Computed values

SrNiHf2O6 (I4/mmm) by r²SCAN+U -> maximum atomic magnetic moment μ_max 1.67 μB, μ0M 0.00 T, energy advantage of parallel spin alignment over the best alternative arrangement -4 meV per magnetic atom
Ca₂AlTaO₆ (I4/m, tetragonal) by r2SCAN meta-GGA (remark: has imaginary modes; without LO-TO splitting) -> maximum zone-center phonon frequency (no LO-TO splitting) 878 cm⁻¹
pyrochlore Bi₂Ir₂O₇(100) deposited on eulytite-type Bi₄Ge₃O₁₂(100) by r²SCAN+rVV10 (remark: this method failed a lab check: work of separation) -> work of separation 0.93 J/m²
AuTi₅N₄ (R3̄m, rhombohedral) by r2SCAN meta-GGA -> first-neighbor distance r(Ti–N) 2.06 Å, first-neighbor distance r(Au–Ti) 2.84 Å
Tl₅Ce₂F₁₂ (C2/m, monoclinic) by r²SCAN+U -> m(Ce) 0.49 μB
Mg2ZnF6 (Pnnm) by r2SCAN meta-GGA -> shear modulus 37.8 GPa, E-modulus 96.2 GPa, Poisson's ratio 0.27, ρ 3.66 g/cm^3, bulk modulus (K) 64.5 GPa, Ranganathan–Ostoja-Starzewski anisotropy index 0.87
Cs₂ZnZrS₄ (Fddd, orthorhombic) by r²SCAN+rVV10 -> m*h,a 1.2 m₀, b-axis hole effective mass 2.4 m₀, hole mass parallel to the c-axis 31 m₀
C₁₆H₁₄N₂O₃ (P1̄, triclinic) by r²SCAN+rVV10 -> number of electrons in occupied 2p states per C atom 2.7, VBM-referenced center of mass of the occupied C 2p partial DOS -5.10 eV, number of electrons in occupied 1s states per H atom 0.7, VBM-referenced center of mass of the occupied H 1s partial DOS -5.88 eV, number of electrons in occupied 2p states per O atom 4.5, VBM-referenced center of mass of the occupied O 2p partial DOS -4.21 eV
Y₃SiTe₂ (Immm, orthorhombic) by r²SCAN+rVV10 -> bandwidth of hyperbolic dispersion 0.00 eV, ⟨ε2^inter⟩ (800–2500 nm) 2.3
hexagonal perovskite Ba₅Ta₄O₁₅, mobile electrons by r²SCAN + SOC -> S (900 K, doping 1e+18 cm⁻³) -712 uV/K, S (900 K, doping 1e+19 cm⁻³) -514 uV/K, S (900 K, doping 1e+20 cm⁻³) -320 uV/K, S (900 K, doping 1e+21 cm⁻³) -152 uV/K
CdZn₂PBr₃ (Pm, monoclinic) by r2SCAN meta-GGA (remark: without LO-TO splitting) -> maximum zone-center phonon frequency (no LO-TO splitting) 393 cm⁻¹
BaIr₂In₃ (Cmcm, orthorhombic) by r2SCAN meta-GGA -> maximum ρλ over the transport axes 27.7 ×10⁻¹⁶ Ω m²